Task: estimate the r2SCAN+rVV10 result for tetragonal zirconia-structured HfO2 (001) with a Pd (001) overlayer (remark: this method failed a lab check: a work of adhesion's change between two substrates).
Answer: work of separation (WoS) 1.29 J/m², effective work of adhesion min(W_sep, 2γ_metal) 1.29 J/m² and wetting angle 113 deg

Q: What does r2SCAN+rVV10 give for the hexagonal Ta2AlC (0001)/cubic TbNiSb (110) interface (remark: this method failed a lab check: work of separation)?
A: The work of interfacial separation is 3.37 J/m².